First-principles data

Q: What does r2SCAN+rVV10 give for silver bismuth telluride (AgBi2Te4) (C2/m)?
A: The conventional cell volume (Z = 8) is 1768 Å³.

Task: estimate the DFT (r2SCAN) result for Na2Mg(N3)4 (P2/m).
Answer: unit cell volume (Z = 1) 215.2 Å³